r²SCAN run on tetragonal Ag₂NbRh (space group P4/mmm) (remark: doubtful: it includes the strain energy of another functional's geometry) finished: formation energy from the elements = 0.20 eV atom⁻¹
r²SCAN run on tetragonal Al₂FePd₉ (space group P4/mmm) finished: formation energy from the elements = -0.45 eV atom⁻¹
r²SCAN run on tetragonal AuMn₂Pt₉ (space group P4/mmm) finished: formation energy from the elements = -0.33 eV atom⁻¹
r2SCAN+rVV10 run on monoclinic zirconyl nitrate (ZrO(NO₃)₂) (space group C2/c) finished: formation energy from the elements = -1.27 eV atom⁻¹
SCAN run on rosiaite (lead metaantimonate) finished: formation energy from the elements = -1.58 eV atom⁻¹
r²SCAN run on orthorhombic Ca₄Cu₃In (space group Pmm2) finished: formation energy from the elements = -0.18 eV atom⁻¹
B3LYP run on beta-magnesium molybdate finished: formation energy from the elements = -2.55 eV atom⁻¹; vs observed: formation enthalpy -329.9 kcal/mol (298 K)
r²SCAN run on tetragonal IrNi (space group I4₁/amd) finished: formation energy from the elements = -0.02 eV atom⁻¹